Calculated properties

1. Mo4Se7S (Cm): PBE+D3(BJ) volume of the conventional unit cell 466.4 Å³, number of formula units Z 2